RbFeF4 [Pmmn] | r2SCAN+U | spin polarisation of the current along its most favourable direction: 0.00 % | maximum altermagnetic spin splitting: 0.00 eV | average altermagnetic spin splitting: 0.000 eV | stabilization energy of the best altermagnetic state over the best non-altermagnetic state: -0.5 meV per magnetic atom